Simulation summary

## Ba3 Cl1 Ga1 S4 (Pnma)
HSE06 results
calculated direct band gap: 4.20 eV
calculated band gap with SOC: 4.19 eV